First-principles data

Cr5O12 in Pbcn was studied in r²SCAN+U, with HSE06's ε∞, where its highest vibration at Γ, with the longitudinal shift equals 1106 cm⁻¹ and its largest principal refractive index equals 2.19.